Calculated properties

Compound; Symmetry; System; Method; Remark; Result
InGeF3; P21/m; -; r²SCAN+rVV10; -; stiffness coefficient c46 -1.6 GPa
Sr3GaGe3; C2/m; -; r²SCAN+rVV10; -; ΔEf -0.65 eV/atom
CrGeS3; P21/m; at T = 600 K; r²SCAN+rVV10; -; "ω at 50% κph accumulation (100 nm grains) 78 cm-1; ω at 90% κph accumulation (100 nm grains) 169 cm-1"
CaNi2(P2O7)2; P1; -; r²SCAN+U; -; "modulus of elasticity in shear 38.1 GPa; Young's modulus E 96.5 GPa; Poisson ratio (ν) 0.26; volumetric mass density 3.38 g/cm^3; bulk modulus under hydrostatic loading 64.6 GPa; universal elastic anisotropy (AU) 1.2"
In4AlN5; R3m; -4.5% uniaxial strain along [1-100], other dimensions held; DFT-PBEsol; without LO-TO splitting; highest-frequency Γ mode without LO–TO splitting 774 cm-1
ZnS(110) (F-43m) with a CaF2(110) (Fm-3m) overlayer; -; -; r²SCAN+rVV10; -; "ideal work of separation (W_sep) 0.790 J/m2; smallest cross-interface atomic separation 2.08 Å; interface dipole Δ -2.34 eV"
LaPdSb; F-43m; -; r²SCAN+rVV10; -; "modulus of elasticity in shear 36.4 GPa; Young's modulus E 95.7 GPa; Poisson ratio (ν) 0.32; volumetric mass density 7.76 g/cm^3; bulk modulus under hydrostatic loading 86.4 GPa; universal elastic anisotropy (AU) 0.31"
FrLiCm2O4; Cmcm; -; r²SCAN shifted to the HSE06 gap; -; "a-axis refractive index at 589 nm 2.12; n (E ∥ b, λ = 589 nm) 2.06; refractive index for 589 nm light polarised parallel to the c-axis 2.08"